First-principles data

With DFT (r2SCAN), we obtain for B4Fe [Pnnm] (+1.5% (001) biaxial strain) a maximum distance from B to its first-shell neighbors of 2.139 Å and a (001) out-of-plane strain of -0.912 %.